CuNbSiSb (P1) was studied in r2SCAN+rVV10, where its net magnetic moment μ equals 0.00 μB per atom.
Within r²SCAN, BiNi5La12 (Immm) is found to have a net magnetic moment μ of 0.00 μB per atom.